We ran r2SCAN+DMFT at 600 K with a fixed double counting on RhVGe (Pnma, No. 62) (double counting: fixed, bands: r2scan, kelvin: 600) and found that its magnetic ions' share of the states at the poorer edge of the gap by DMFT, taken as 0 if there is no gap or a wide band sets it is 0.00 %.